Simulation summary

Mg2Cd2ZnTe5 [R3m] / DFT (PBEsol) / volume of the unit cell (hexagonal axes): 772.5 Å³ / number of formula units Z: 3